With r2SCAN with HSE06 band edges, we obtain for the HfO₂–crystalline Nb₃ScN₄ interface, with 7 interfacial O atoms per nm² (remark: a learned potential made the glass; doubtful) a p-type SBH of 2.687 eV.

Calculations on the cubic TiC(100)/monoclinic BiSe₂(101̄) interface with r2SCAN+rVV10 with HSE06 band edges (remark: this method failed a lab check: a barrier's change between two metals on one substrate) yield a p-type SBH of 1.04 eV.

With r2SCAN with HSE06 band edges, we obtain for the HfSiO₄–Mg₃Be interface (remark: a learned potential made the glass; doubtful) a p-type SBH of 5.061 eV.

Calculations on the interface between Hf₀.₈La₀.₂O₁.₃₈N₀.₃₅ and 4H-SiC with r2SCAN with hybrid band edges (remark: a learned potential made the glass) yield a ΔEv (barrier for holes from 4H-SiC into Hf₀.₈La₀.₂O₁.₃₈N₀.₃₅) of 1.18 eV.

With r2SCAN with hybrid band edges, we obtain for the interface between Mg₀.₇Al₀.₃O₁.₁₅ and 4H-SiC (remark: a learned potential made the glass) a ΔEv (barrier for holes from 4H-SiC into Mg₀.₇Al₀.₃O₁.₁₅) of 2.79 eV.

Calculations on the Al₂O₃–TcTi interface with r2SCAN with HSE06 band edges (remark: a learned potential made the glass; doubtful) yield a p-type SBH of 4.357 eV.

Calculations on the SiO₂–Ta₃Rh interface with r2SCAN with HSE06 band edges (remark: a learned potential made the glass; doubtful) yield a p-type SBH of 5.25 eV.

With r2SCAN with hybrid band edges, we obtain for amorphous Hf0.6Al0.4O1.8 on 4H-SiC (remark: a learned potential made the glass) a ΔEv (barrier for holes from 4H-SiC into Hf₀.₆Al₀.₄O₁.₈) of 2.29 eV.

With r2SCAN with HSE06 band edges, we obtain for Ca3Ir on amorphous Al2O3 (remark: a learned potential made the glass; doubtful) a p-type SBH of 4.97 eV.

With r2SCAN with HSE06 band edges, we obtain for the Al₂O₃–Au₃W interface (remark: a learned potential made the glass; doubtful) a p-type SBH of 3.538 eV.

With r2SCAN+rVV10 with HSE06 band edges, we obtain for the TaN(101̄1) (P6̄2m)/cubic CsPbF₃(100) interface (remark: this method failed a lab check: a barrier's change between two metals on one substrate) a p-type SBH of 1.48 eV.

With r2SCAN+rVV10 with HSE06 band edges, we obtain for 1L-BiOBr contacted by WSi₂(110) (remark: this method failed a lab check: a barrier's change between two contacts, against spectra) a p-type SBH of 3.645 eV.

With r2SCAN with HSE06 band edges, we obtain for crystalline Mo3Pt on amorphous HfO2 (remark: a learned potential made the glass; doubtful) a p-type SBH of 3.827 eV.

With r2SCAN with hybrid band edges, we obtain for the interface between Al₀.₉Ga₀.₁O₁.₅ and 4H-SiC (remark: a learned potential made the glass) a ΔEv (barrier for holes from 4H-SiC into Al₀.₉Ga₀.₁O₁.₅) of 3.201 eV.

Calculations on the Al₂O₃–crystalline Ti₃WC₄ interface, with 4.5 interfacial O atoms per nm² with r2SCAN with HSE06 band edges (remark: a learned potential made the glass; doubtful) yield a p-type SBH of 4.276 eV.

Calculations on the SiO₂–Ta₃Ag interface with r2SCAN with HSE06 band edges (remark: a learned potential made the glass; doubtful) yield a p-type SBH of 5.351 eV.

Calculations on the SiO₂–RhW interface with r2SCAN with HSE06 band edges (remark: a learned potential made the glass; doubtful) yield a p-type SBH of 4.876 eV.

Calculations on amorphous Si0.6Zn0.4O1.6 on 4H-SiC with r2SCAN with hybrid band edges (remark: a learned potential made the glass) yield a ΔEv (barrier for holes from 4H-SiC into Si₀.₆Zn₀.₄O₁.₆) of 2.873 eV.

Calculations on crystalline MoTa on amorphous HfSiO4 with 2 O/nm² between them with r2SCAN with HSE06 band edges (remark: a learned potential made the glass; doubtful) yield a p-type SBH of 4.341 eV.

Calculations on the HfO₂–crystalline TcW interface, with 4.5 interfacial O atoms per nm² with r2SCAN with HSE06 band edges (remark: a learned potential made the glass; doubtful) yield a p-type SBH of 3.622 eV.

With r2SCAN with HSE06 band edges, we obtain for AgZr on amorphous ZrO2 (remark: a learned potential made the glass; doubtful) a p-type SBH of 4.19 eV.

With r2SCAN with HSE06 band edges, we obtain for the HfO₂–Ga₃Co interface (remark: a learned potential made the glass; doubtful) a p-type SBH of 4.048 eV.

Calculations on amorphous Ti0.8B0.2O1.38N0.35 on GaN with r2SCAN with hybrid band edges (remark: a learned potential made the glass) yield a ΔEv (barrier for holes from GaN into Ti₀.₈B₀.₂O₁.₃₈N₀.₃₅) of 0.238 eV.

With r2SCAN with hybrid band edges, we obtain for the interface between Si₀.₈P₀.₂O₂.₁ and GaN (remark: a learned potential made the glass) a ΔEv (barrier for holes from GaN into Si₀.₈P₀.₂O₂.₁) of 2.221 eV.